r2SCAN+rVV10 run on BiGeTaO6 (Cc) finished: magnetic moment = 0.00 μB per formula unit
DFT-r2SCAN run on CsTmS2 (P63/mmc) (remark: other calculations of this phase find no net moment) finished: magnetic moment = 2.0 μB per formula unit
r2SCAN+rVV10 run on RbKMnS3 (P-1) finished: magnetic moment = 0.00 μB per formula unit
r2SCAN+rVV10 run on RuO2 (Pa-3) (remark: in its own antiferromagnetic order) finished: magnetic moment = 0.00 μB per formula unit
r2SCAN+rVV10 run on full-Heusler Fe2TiSn finished: magnetic moment = 0.00 μB per formula unit
r2SCAN+rVV10 run on MoSi2P4 (P63/mmc) finished: magnetic moment = 0.00 μB per formula unit
DFT-r2SCAN run on MnBe2 (Fd-3m) finished: magnetic moment = 0.00 μB per formula unit
vdW-DF-cx run on Tl2SnF4 (Fmm2) finished: magnetic moment = 0.00 μB per formula unit
r2SCAN+rVV10 run on Rb2AgBiCl6 (Fm-3m) finished: magnetic moment = 0.00 μB per formula unit
DFT-r2SCAN run on RbSrF3 (P21/m) finished: magnetic moment = 0.00 μB per formula unit
DFT-r2SCAN run on Heusler Co2HfSn (Fm-3m) finished: magnetic moment = 2.0 μB per formula unit
r2SCANh run on double perovskite Ba2DyNbO6 (remark: 4f moments left out) finished: magnetic moment = 0.00 μB per formula unit
DFT-HSE06 run on Co2Ni3 (I4/mmm) (remark: doubtful: the cells may be in different spin or electronic states, so their differences needn't come from the stated change) finished: magnetic moment = 6.04 μB per formula unit
DFT-r2SCAN run on Cu2CoSn3S8 (R-3m) finished: magnetic moment = 1.00 μB per formula unit
DFT-PBEsol run on CdFeO2 (P4/mmm) (remark: another spin order may be lower) finished: magnetic moment = 3.22 μB per formula unit
DFT-r2SCAN run on KNa2Sb (Fm-3m) finished: magnetic moment = 0.00 μB per formula unit
PBE+U run on RbYCrO4 (P4/nmm) finished: magnetic moment = 0.00 μB per formula unit
HSEsol run on Cs2Si2S5 (I-42m) finished: magnetic moment = 0.00 μB per formula unit
DFT-HSE06 run on Cs8WMo3O16 (Pm) finished: magnetic moment = 0.00 μB per formula unit
DFT-r2SCAN run on ScNb4B6P2 (P-6m2) finished: magnetic moment = 0.00 μB per formula unit
r2SCAN+U run on NaNiMnF6 (P1) finished: magnetic moment = 0.00 μB per formula unit
DFT-PBEsol run on ZrMoC2 (R-3m) finished: magnetic moment = 0.00 μB per formula unit
DFT-PBEsol run on Ir3Si (I4/mcm) finished: magnetic moment = 0.00 μB per formula unit
DFT (LDA) run on Ba3VO5 (I4/mcm) (remark: other calculations of this phase find no net moment) finished: magnetic moment = 0.99 μB per formula unit
r2SCAN+rVV10 run on Al3SbTe3 (P-3m1) finished: magnetic moment = 0.00 μB per formula unit
DFT-HSE06 run on PbPtO3 (P63) finished: magnetic moment = 0.00 μB per formula unit
r2SCAN+rVV10 run on TaNbO4Cl2 (P21/m) finished: magnetic moment = 0.00 μB per formula unit
DFT-r2SCAN run on FeCo2Pt4Ni (P2/m) (remark: another spin order may be lower) finished: magnetic moment = 9.69 μB per formula unit
DFT-PBE run on Sr2IrPdO6 (I4/m) (remark: another spin order may be lower) finished: magnetic moment = 2.51 μB per formula unit
DFT-r2SCAN run on Si2ON2 (Cmc21) finished: magnetic moment = 0.00 μB per formula unit
DFT-r2SCAN run on Ba6AuZn2N (P21/c) finished: magnetic moment = 0.00 μB per formula unit
HSEsol run on LiInSnSe4 (I212121) finished: magnetic moment = 0.00 μB per formula unit